With DFT-r2SCAN, we obtain for Fe₆PdPt (space group Cmmm) a G-modulus of 50.4 GPa, a Young's modulus of 139 GPa, a lateral contraction ratio ν of 0.37, a volumetric mass density of 10.2 g/cm³, a bulk modulus B of 183 GPa and an elastic anisotropy (universal index) of 6.5.